Within MACE-MPA-0 (machine-learned potential), HfSn2 (No. 63) (-0.75% biaxial strain in the (001) plane) (remark: without LO-TO splitting) is found to have a highest-frequency Γ mode without LO–TO splitting of 178 cm^-1.
rhombohedral K2Sn2O3 was studied in r²SCAN, where its dE_g/dP equals -99.3 meV/GPa, its calculated band-gap deformation potential dE_g/d ln V equals 3.08 eV, its calculated V(∂E_g^dir/∂V) equals 3.08 eV and its K equals 31.1 GPa.
Within r²SCAN, the I_Te defect (next to 3 Cu and 1 Sn) in Cu2SnTe3 (No. 8) (1 in 15) is found to have a N(E) within ~0.4 eV of E_F of 0.246 states/eV per atom.
RhPd3 (No. 221) was studied in r²SCAN, where its formation energy from the elements equals 0.08 eV/atom.
Fe4CoPt3 (I4/mmm) was studied in r²SCAN, where its imaginary part of the interband dielectric function at 3 eV equals 17 and its imaginary part of the interband dielectric function at 5 eV equals 6.7.
Within r2SCAN+rVV10, Ca5Ag2N2 (No. 12) is found to have an occupation n_4d per Ag atom of 9.9, a normalized first moment of the occupied Ag 4d projected density of states about E_F of -5.03 eV, an occupation n_2p per N atom of 4.9 and a normalized first moment of the occupied N 2p projected density of states about E_F of -1.72 eV.
Ba3Zn2Ge3 (Cmcm) was studied in r²SCAN, where its formation energy from the elements equals -0.54 eV/atom.
Within r²SCAN, HfTi2NiPd3As4 (Pm) is found to have a worst-axis ρ_0λ of 314 ×10⁻¹⁶ Ω m².